DFT results

According to r2SCAN, harmonic, at constant volume, Ti13Sn8N7 [R-3m, No. 166] has a harmonic heat capacity at 298 K by r2SCAN of 594 J/(mol K).

At the PBEsol+DMFT level, Zr4MoC4 [I4/m, No. 87] (remark: doubtful: differences from other cells or methods may come from unequal k-meshes, smearings or other settings) shows an electronic specific heat coefficient C_el/T of 9.639 mJ/(mol K²).

At the r2SCAN meta-GGA level, Ni5Zn4Al [P4/mmm, No. 123] shows an E_hull of 3 meV/atom, a cohesive energy per atom of 3.61 eV per atom, a DOS at E_F of 0.37 per eV per atom, a Sommerfeld parameter γ from the bare DOS at E_F of 8.8 mJ/(mol K²) and a density ρ of 8.32 g/cm³.

According to r2SCAN meta-GGA, Ca2Al3Si4 [Cmc21, No. 36] has an E_hull of 194 meV/atom, a cohesive energy per atom of 3.91 eV per atom, a DOS at E_F of 0.34 per eV per atom, a Sommerfeld parameter γ from the bare DOS at E_F of 7.20 mJ/(mol K²) and a density ρ of 2.70 g/cm³.